First-principles data

[r2SCAN+rVV10] Ba₃SiS₅(010) surface (Pnma), top layer Ba, then S, from the bulk band edges: surface electron affinity χ = 0.22 eV
[HISS] BaLaNO(010) surface (Pca2₁), 8.6 Å thick film: surface electron affinity χ = 0.77 eV